{"formula": "Co4 Ni1 Ti1", "sg": "#216", "xc": "MACE-MPA-0 (machine-learned potential)", "unit cell volume (Z = 4) [Å³]": 287.8}
{"formula": "ZrSn2O6", "sg": "P42/mnm", "xc": "GGA-PBEsol", "volume of the conventional unit cell (Z = 2) [Å³]": 223.2, "volume per atom [Å³]": 12.40}
{"formula": "LiYbSb", "sg": "Pnma", "xc": "r2SCAN+rVV10", "unit cell volume [Å³]": 278.5, "number of formula units Z": 4}
{"formula": "MgNbOsGa", "sg": "F-43m", "xc": "r²SCAN", "cell volume V [Å³]": 246.7, "number of formula units Z": 4, "volume per atom [Å³]": 15.42}
{"formula": "Lu1 Rh2 Sc1 Te2", "sg": "#115", "xc": "r²SCAN", "unit cell volume [Å³]": 128.3, "number of formula units Z": 1, "volume per atom [Å³]": 21.39}
{"formula": "C2 N3 V2 W3", "sg": "#187", "xc": "HSE", "cell volume V (Z = 1) [Å³]": 95.54}
{"formula": "Au1 In4", "sg": "#68", "xc": "r²SCAN", "unit cell volume [Å³]": 497.4, "number of formula units Z": 4}
{"formula": "N4 Ta3 W1", "sg": "#10", "xc": "GGA-PBE", "conventional cell volume [Å³]": 85.87, "number of formula units Z": 1, "volume per atom [Å³]": 10.73}
{"formula": "Mn1 Nb8", "sg": "#139", "xc": "GGA-PBEsol", "unit cell volume [Å³]": 300.4, "number of atoms in the cell": 18, "volume per atom [Å³]": 16.69}
{"formula": "O2 Si1", "sg": "#56", "xc": "GGA-PBEsol", "cell volume V [Å³]": 335.0, "number of formula units Z": 8}
{"formula": "Mo1 Si1", "sg": "#198", "xc": "MACE-MPA-0 (machine-learned potential)", "cell volume V [Å³]": 116.7, "number of atoms in the cell": 8}
{"formula": "o-LiMnO2", "xc": "r2SCAN+U", "unit cell volume [Å³]": 73.68, "number of atoms in the cell": 8}
{"formula": "Cd3 Mg1 Se4", "sg": "#121", "xc": "HSE", "unit cell volume [Å³]": 452.8, "number of formula units Z": 2, "volume per atom [Å³]": 28.30}
{"formula": "Cr2 K4 O5", "sg": "#15", "xc": "PBE+U", "unit cell volume (44 atoms) [Å³]": 845.2, "volume per atom [Å³]": 19.21}
{"formula": "Cu2 Hg1 Si1 Te4", "sg": "#62", "xc": "r2SCAN+rVV10", "unit cell volume (Z = 4) [Å³]": 885.1}
{"formula": "Au1 Bi1 Na1", "sg": "#216", "xc": "r2SCAN+rVV10", "unit cell volume (Z = 4) [Å³]": 303.5, "volume per atom [Å³]": 25.29}
{"formula": "Lu1 Na1 O6 Si2", "sg": "#15", "xc": "GGA-PBE", "unit cell volume [Å³]": 505.2, "number of formula units Z": 4}
{"formula": "Ga2 Ru1", "sg": "#70", "xc": "LAK", "volume of the unit cell [Å³]": 349.4, "number of formula units Z": 8}
{"formula": "Ge1 La1 Mg1", "sg": "#129", "xc": "r²SCAN", "cell volume (Z = 2) [Å³]": 149.0}
{"formula": "Cd7 O3 Te4", "sg": "#160", "xc": "MACE-MPA-0 (machine-learned potential)", "volume of the conventional unit cell (hexagonal axes, 42 atoms) [Å³]": 1144}
{"formula": "Co4 Sc1 Ti1", "sg": "#216", "xc": "PET-OMat-S (machine-learned potential)", "volume of the unit cell (24 atoms) [Å³]": 309.1}
{"formula": "As1 F1 Te1", "sg": "#156", "xc": "r2SCAN+D3(BJ)", "unit cell volume [Å³]": 62.36, "number of atoms in the cell": 3, "volume per atom [Å³]": 20.79}
{"formula": "ordered WGe0.25Si1.75", "sg": "#38", "xc": "GGA-PBEsol", "unit cell volume [Å³]": 325.2, "number of atoms in the cell": 24}
{"formula": "B1 Co2 Ni4", "sg": "#57", "xc": "r²SCAN", "unit cell volume (28 atoms) [Å³]": 277.8}